Simulation summary

Q: What does r2SCAN+U+rVV10 give for monoclinic V₂MoO₇ (space group Cc, monoclinic)?
A: The largest atomic moment is 0.89 μB, the magnetisation is 0.22 T and the lead of parallel spins over the best other order is 2.2 meV per magnetic atom.

Task: estimate the r²SCAN result for Heusler MgNi₂In (space group Fm3̄m, cubic).
Answer: phonon energy below which half of the resistivity at 77 K lies 11 meV

Q: What does PET-MAD-S 1.6 (machine-learned potential) give for monoclinic Ag₂HgSiS₂Se₂ (space group C2, monoclinic) (remark: without LO-TO splitting)?
A: The highest zone-center phonon is 489 cm-1.

Q: What does r²SCAN give for Ba2Al3O6F (space group P-1)?
A: The elastic constant (C44) is 42.6 GPa, the elastic constant (C55) is 46.2 GPa, the elastic constant (C66) is 45.7 GPa, the elastic constant (C14) is 2.4 GPa, the elastic constant (C15) is -2.2 GPa and the elastic constant (C16) is -0.2 GPa.

Q: What does r²SCAN give for NaSrP (space group P-62m)?
A: The density is 3.09 g/cm³, the energy above competing phases is -81 meV/atom and the cohesive energy is 3.07 eV/atom.

Q: What does r²SCAN give for orthorhombic neodymium cobaltite (remark: 4f levels left out)?
A: The calculated least direct gap is 0.79 eV.

Q: What does optPBE-vdW give for hexagonal YGe₂ (space group P6/mmm, hexagonal)?
A: The density of states within about 0.2 eV of the Fermi level is 0.481 states/eV per atom and the mean Fermi velocity is 6.637 10⁵ m/s.

Q: What does r²SCAN give for trigonal Rb₆Hg₃F₁₄ (space group P3, trigonal)?
A: The calculated least direct gap is 0.68 eV and the calculated band gap with spin-orbit coupling is 0.61 eV.

Task: estimate the AM05 result for cubic Be₄FePb (space group F4̄3m, cubic) (remark: without LO-TO splitting).
Answer: highest zone-center phonon 689 cm-1

Task: estimate the GGA-PBEsol result for monoclinic NaAsTi₂O₆ (space group C2/m, monoclinic).
Answer: lowest optical phonon at the zone centre (negative if imaginary) -136.2 cm⁻¹, mean electronic relative permittivity 5.586 and long-wavelength refractive index (mean over directions) 2.364

Task: estimate the r2SCAN+rVV10 result for Rb2TeSe4 (space group C2/m).
Answer: field gradient Vzz (Rb) -2.42 ×10²¹ V/m², field gradient's asymmetry (Rb) 0.47, quadrupole coupling size (Rb) 7.81 MHz, highest NQR line (Rb) 4.04 MHz, field gradient Vzz (Te) -104 ×10²¹ V/m² and field gradient's asymmetry (Te) 0.05

Q: What does r2SCAN+rVV10 give for monoclinic Ba₆TeSe₅ (space group C2/m, monoclinic) (600 K)?
A: The cubic forces at classical thermal displacements percent of harmonic is 28 and the four phonon percent of heat carrying phonons scattering is 19.

Task: estimate the GGA-PBEsol result for Ti3Zn (space group P63/mmc).
Answer: bulk modulus 120 GPa

Task: estimate the GGA-PBEsol result for antifluorite dimagnesium carbide (biaxially strained by +2.25% in the (110) plane, cell otherwise fixed).
Answer: energy relative to the unstrained cell 9.544 meV/atom and mean in-plane stress, positive in tension 4.879 GPa

Task: estimate the r²SCAN result for YAgSeS (space group P21).
Answer: strongest Raman line 172 cm-1, strongest Raman line percent of area 12, strongest Raman line efficiency 200 ×10⁻⁹ per cm per sr, total Raman efficiency 1800 ×10⁻⁹ per cm per sr and mean electronic permittivity 7.40

Task: estimate the r2SCAN+rVV10 with HSE06 band edges result for Zr_La in orthorhombic La₃SbS₆ (space group Cmc2₁, orthorhombic) (8b position, fractional coordinates 0.19, 0.4, 0.08, optimal growth conditions for forming the defect).
Answer: formation energy with Fermi level at valence band top (charge +1) 0.03 eV and formation energy with Fermi level at valence band top (charge -1) 3.00 eV

Task: estimate the r²SCAN result for monoclinic Zn₂Ga₆Sn (space group C2/m, monoclinic).
Answer: interband ε2 (0.5 eV) 174, interband ε2 (0.75 eV) 104, interband ε2 (1 eV) 74, interband ε2 (1.25 eV) 73, interband ε2 (1.5 eV) 56 and interband ε2 (2 eV) 30

Q: What does r²SCAN give for Rb2Cu4Cm4S9 (space group C2/m)?
A: The volume is 22.6 Å³/atom.

Q: What does r²SCAN give for UCr6P4 (space group P-6m2)?
A: The mean Bader charge (U) is 1.43 e, the mean Bader charge (Cr) is 0.71 e and the mean Bader charge (P) is -1.43 e.

Q: What does GGA-PBEsol give for tetragonal Cs₅CuO₂Te (space group P4/mmm, tetragonal)?
A: The electron effective mass is 0.48 m_e.

Q: What does r2SCAN+rVV10 give for monoclinic C₇H₇ClN₂O₃ (space group C2/c, monoclinic)?
A: The energy above hull is 307 meV/atom, the cohesive energy is 4.81 eV/atom and the density is 1.60 g/cm³.

Task: estimate the r2SCAN+U result for NaNi2NpO6 (space group R3).
Answer: energy above hull 116 meV/atom, density 6.72 g/cm³ and formation energy with spin-orbit coupling -2.038 eV/atom

Task: estimate the r2SCAN+U result for trigonal CsNiGaF₆ (space group P312, trigonal).
Answer: magnetic moment 0.22 μB/atom

Q: What does r²SCAN give for tetragonal RbLiFeSe₂ (space group I4̄m2, tetragonal)?
A: The energy above hull is 33 meV/atom, the cohesive energy is 3.46 eV/atom and the density is 4.15 g/cm³.

Q: What does WC give for Ni3C (space group R-3c)?
A: The density of states within about 0.2 eV of the Fermi level is 0.648 states/eV per atom.

Q: What does HSE06 with spin–orbit coupling give for holes in SrLaAsTe (space group R3m)?
A: The highest power factor over relaxation time (with a coefficient of at least 100 microvolt per K, 300 K) is 4.4 ×10¹⁰ W/(m K² s) and the highest power factor over relaxation time (with a coefficient of at least 100 microvolt per K, 900 K) is 28 ×10¹⁰ W/(m K² s).

Task: estimate the HSE result for monoclinic KGdSiSe₄ (space group P2₁, monoclinic).
Answer: calculated least direct gap 3.16 eV

As measured, SbI3 (R-3) has a formation enthalpy of -100.4 kJ/mol, or -0.2601 eV/atom (hexagonal, 298 K).
Task: estimate the r2SCAN+rVV10 result for rhombohedral antimony triiodide.
Answer: formation energy -0.37 eV/atom

Task: estimate the r²SCAN result for Ga on Ge's site next to interstitial Li in diamond-cubic Ge (space group Fd-3m).
Answer: binding energy (positive if they attract) (Ga_Ge(-1) + Li_i(+1) → Ga_Ge–Li_i(0)) 0.37 eV

Task: estimate the SevenNet-0 (machine-learned potential) result for V2Pd3Pt3 (space group Pmmm).
Answer: bulk modulus 206 GPa

Q: What does HSE06 with spin–orbit coupling give for valence-band holes in tetragonal ordered Hg₀.₇₅Cd₀.₂₅S (space group I4̄2m, tetragonal)?
A: The Seebeck coefficient at 300 K (doping 1e+18 per cm³) is 571 μV/K, the Seebeck coefficient at 300 K (doping 1e+19 per cm³) is 374 μV/K, the Seebeck coefficient at 300 K (doping 1e+20 per cm³) is 185 μV/K and the Seebeck coefficient at 300 K (doping 1e+21 per cm³) is 54 μV/K.

Q: What does r²SCAN give for tetragonal Ti₅WPd₄ (space group P4/mmm, tetragonal)?
A: The log moment slope with log volume is 1.44 and the hydrostatic bulk modulus is 163 GPa.